First-principles data

| formula | system | theory | remark | energy difference (Co site in the 3rd atomic plane of CoSi2 minus main interface site) [eV] | E_rel (Co site, CoSi2 interior, main interface site = 0) [eV] |
|---|---|---|---|---|---|
| Mo substituting for Co at the CoSi2(001)/Si0.5Ge0.5(001) interface | sheet concentration of 1.62×10¹⁴ atoms/cm² | HSE | the contact is strongly strained; a lone dopant may differ; an idealized interface; the same calculation in r2SCAN failed its lab check | 0.00 | 0.18 |